First-principles data

We ran PBE on Hf2CN [P4/mmm, tetragonal] and found that its unit cell volume (Z = 1) is 48.67 Å³ and its volume per atom is 12.17 Å³. When Sb2TeSe2 [R-3m, rhombohedral] is calculated with HSE06+D3, the unit cell volume (hexagonal axes) is 403.6 Å³ and the number of formula units Z is 3.